| compound | space group | method | volume of the unit cell (hexagonal axes) [Å³] | number of formula units Z |
|---|---|---|---|---|
| Cd<sub>2</sub>Zn<sub>3</sub>SeTe<sub>4</sub> | R3m | PET-MAD-S 1.6+D3(BJ) (machine-learned potential) | 879.1 | 3 |